DFT results

| Formula | Space group | Functional | Result |
|---|---|---|---|
| C₁₄H₂₂O₄ | P-1 | r²SCAN+rVV10 | per-atom electron population of the occupied C(2p) states 2.8; occupied C 2p band centre relative to the VBM -4.96 eV; per-atom electron population of the occupied H(1s) states 0.7; occupied H 1s band centre relative to the VBM -5.07 eV; per-atom electron population of the occupied O(2p) states 4.5; occupied O 2p band centre relative to the VBM -4.33 eV |
| Na₂MnNpCl₈ | P2/m | r²SCAN+U+rVV10 | manganese site moment 4.40 μ_B; neptunium site moment 2.87 μ_B |
| Ti₂PtSi₂ | C2/m | r2SCAN meta-GGA | average energy of a set of vacancies 1.26 eV |
| CaSb₃F₁₅ | P2₁2₁2₁ | r2SCAN meta-GGA | E_above_hull 0.0 meV/atom; cohesion energy 4.00 eV/atom; theoretical density 3.68 g cm⁻³; E_form (SOC) -2.792 eV/atom |